Calculated properties

Calculations on monoclinic Al3GaTe2SeS in Cm with HSE06+D3(BJ) yield a volume of the unit cell (16 atoms) of 416.5 Å³. With r²SCAN+rVV10, we obtain for orthorhombic Co2VTe2 in Pnma a volume of the unit cell of 746.0 Å³ and a number of formula units Z of 8. Calculations on monoclinic La4SbP2Te in P2/m with DFT-LDA yield a volume of the unit cell of 234.7 Å³ and a number of formula units Z of 1. Calculations on monoclinic PdCo2Ta4Se12 in C2/m with PET-OMat-S+D3(BJ) (machine-learned potential) yield a volume of the unit cell of 782.5 Å³ and a number of atoms in the cell of 38.